Computed values

Formula, Space group, Functional, Result
InGa2N3, P3m1, r2SCAN meta-GGA, unit cell volume 152.8 Å³; number of formula units Z 2; volume per atom 12.73 Å³
gahnite (Al2ZnO4), -, DFT (PBE), unit cell volume (56 atoms) 546.8 Å³
NbZrS2Te2, Cm, rVV10, volume of the unit cell (Z = 2) 307.6 Å³
AgCdGaTe3, C2221, r2SCAN+rVV10, unit cell volume 757.2 Å³; number of formula units Z 4; volume per atom 31.55 Å³
NaBaSF, P4/nmm, DFT (PBEsol), volume of the conventional unit cell (8 atoms) 175.4 Å³; volume per atom 21.93 Å³
zinc-blende Ge0.5Si0.5, -, r2SCAN meta-GGA, volume of the unit cell (8 atoms) 170.6 Å³; volume per atom 21.32 Å³
Sc4CSe3, Cmmm, r2SCAN+D3(BJ), cell volume 290.1 Å³; number of formula units Z 2; volume per atom 18.13 Å³
gallium(I) fluoride, Imma, PET-OMAD-S+D3(BJ) (machine-learned potential), unit cell volume (8 atoms) 132.4 Å³